{"formula": "monoclinic Zr4SiSb7", "sg": "Pm", "case": "121Sb nuclear gamma resonance (NGR) spectrum", "xc": "r2SCAN meta-GGA", "average isomer shift relative to InSb [mm/s]": 0.19}
{"formula": "triclinic RbSbS2", "sg": "P-1", "case": "121Sb nuclear gamma resonance (NGR) spectrum", "xc": "r2SCAN+rVV10", "average isomer shift relative to InSb [mm/s]": -3.66}
{"formula": "tetragonal SrCuSb2", "sg": "P4/nmm", "case": "121Sb nuclear gamma resonance (NGR) spectrum", "xc": "r2SCAN+rVV10", "average isomer shift relative to InSb [mm/s]": -0.29}
{"formula": "tetragonal Ca2Rh3PdSb4", "sg": "P-4m2", "case": "121Sb nuclear gamma resonance (NGR) spectrum", "xc": "r2SCAN meta-GGA", "average isomer shift relative to InSb [mm/s]": 1.60}